Hf2Nb2Fe7Rh [R3m], double counting: fixed, bands: r2scan, kelvin: 600; r²SCAN+DMFT at 600 K with a fixed double counting; minimum of the magnetic-ion character at the VBM and at the CBM (DMFT, 0 if gapless or if the gap is set by a wide band): 0.00 %
double perovskite Ca2CoWO6, T/K = 300; r²SCAN+U; phonon frequency below which 50% of the heat is carried: 71 1/cm; phonon frequency below which 90% of the heat is carried: 208 1/cm
calcium arsenate [R-3m], electron transport; HSE06+SOC; maximum PF/τ at room temperature: 2.7 ×10¹⁰ W/(m K² s); maximum PF/τ at 600 K: 7.5 ×10¹⁰ W/(m K² s); maximum PF/τ at 900 K: 13 ×10¹⁰ W/(m K² s)
LaBiO4 [C2/c], Zr substitutional on La, chemical potential limit: equilibrium with host decomposition phases; r²SCAN with HSE06 band edges; formation energy with the Fermi level at midgap: 0.63 eV
half-Heusler MnPtSn; DFT (r2SCAN); ratio of absorption cross-section to particle volume for a small sphere suspended in water at wavelengths of 400 to 700 nm: 23 μm²/μm³; ratio of absorption cross-section to particle volume for a small sphere suspended in water at wavelengths of 700 to 1350 nm: 7.9 μm²/μm³
MnPS3 [C2/m]; DFT (PBE); volume per atom: 23.8 Å³ per atom
MgMoMn2B4 [Pmmm]; DFT (PBEsol); D(E) averaged from about 0.2 eV below to about 0.2 eV above EF: 0.518 states/eV per atom; Voigt–Reuss–Hill shear modulus: 140.4 GPa; E_Hill: 340.3 GPa; Poisson's ratio (Voigt–Reuss–Hill average): 0.211; longitudinal wave speed cL in a polycrystal: 8.013 km/s; polycrystalline shear wave velocity: 4.847 km/s
TlYSe2 [P6_3/mmc]; hybrid DFT (HSE06); theoretical minimum direct band gap: 2.84 eV; theoretical band gap with SOC: 1.53 eV; theoretical lowest direct bandgap including spin-orbit interaction: 2.66 eV
CaAl2Si2O8 [P-3c1]; r²SCAN shifted to the HSE06 gap; refractive index in the long-wavelength limit: 1.57; ε∞: 2.45; RI at 589 nm: 1.58; long-wavelength birefringence: 0.003; double refraction for 589 nm light: 0.004; νd: 76 [lab value: CaAl2Si2O8 (anorthite, P-1): refractive index = 1.585 (average), size of the birefringence = 0.013 (single crystal, at 589 nm)]
Sc2BiSe [R-3m]; DFT (r2SCAN); DOS(EF): 0.52 per eV per atom
Pb3SnS3Se [R3m]; DFT (r2SCAN); min. optical phonon freq. at Γ (imag. as negative): -45.04 1/cm
Li5NbO5 [C2/c]; r²SCAN shifted to the HSE06 gap; refractive index in the long-wavelength limit: 1.81; ε∞: 3.26; RI at 589 nm: 1.84; long-wavelength birefringence: 0.042; double refraction for 589 nm light: 0.048; νd: 37
Ag2CuAlF6 [C2/m]; DFT (r2SCAN); ⟨q_Bader⟩(Ag): 0.72 e; ⟨q_Bader⟩(Cu): 0.79 e; ⟨q_Bader⟩(Al): 2.64 e; ⟨q_Bader⟩(F): -0.81 e
LaCoPdP2(110) surface [P4/nmm], thickness t = 8.2 Å; r²SCAN+rVV10; surface formation energy: 1.56 J m⁻²
Y3Cu4Ga2 [C2/m]; DFT (r2SCAN); optical reflectivity R at 450 nm: 34 %; optical reflectivity R at 550 nm: 60 %; optical reflectivity R at 633 nm: 66 %; optical reflectivity R at 650 nm: 67 %
RbMgNpBr6 [P-31c]; r²SCAN+U; on-site magnetic moment m_Np: 3.78 μ_B
K4PbF6 [R-3c], XPS K 2p3/2 signal; hybrid DFT (HSE06); binding energy relative to the valence band maximum: 290.50 eV
defect zinc-blende Si3P4, holes in the valence band; HSE06+SOC; Seebeck coefficient S at room temperature and doping concentration 1e+18 cm⁻³: 630 uV/K; Seebeck coefficient S at room temperature and doping concentration 1e+19 cm⁻³: 433 uV/K; Seebeck coefficient S at room temperature and doping concentration 1e+20 cm⁻³: 248 uV/K; Seebeck coefficient S at room temperature and doping concentration 1e+21 cm⁻³: 85 uV/K
niobium oxide diiodide [C2]; HSE06+SOC; Seebeck coefficient S of the undoped material at 900 K: -497 uV/K
K2CdCl4 [Pbam]; r²SCAN+rVV10; valence-band separation Ev1 − Ev2: 0.00 eV
KFeCr2O8 [C2/m]; r²SCAN+U; electron density-of-states effective mass: 5.8 m₀; conduction-band effective DOS at room temperature: 3.5e+20 cm⁻³; separation between the lowest conduction band and the next one of the same spin: 0.08 eV; hole effective mass: 3.9 m₀; hole density-of-states effective mass: 5.5 m₀; 300 K effective density of valence-band states NV: 3.2e+20 cm⁻³
LaRhGa2Al4 [P4/mmm]; DFT (r2SCAN); bulk modulus: 99 GPa
Cs2Pb3 [C2/c]; DFT (r2SCAN); valence-band separation Ev1 − Ev2: 0.43 eV
Ba6Ga5O(0001) surface [R-3c], outermost layer O, subsurface Ga and, on the other side, outermost layer Ga, subsurface 3 Ba; DFT (r2SCAN); average surface energy: 0.54 J m⁻²; mean tensile surface stress τ (in-plane average): -0.1 N/m